r2SCAN0 run on calcite-type ScBO3 finished: magnetization M = 0.00 Bohr magnetons per atom
r2SCAN+D3(BJ) run on MnIrO4 [P21, No. 4] (remark: doubtful) finished: magnetization M = 0.34 Bohr magnetons per atom
r2SCAN+rVV10 run on Nb2Se3S [P-3m1, No. 164] finished: magnetization M = 0.00 Bohr magnetons per atom
r2SCAN run on ScFeAs2 [P3m1, No. 156] finished: magnetization M = 0.00 Bohr magnetons per atom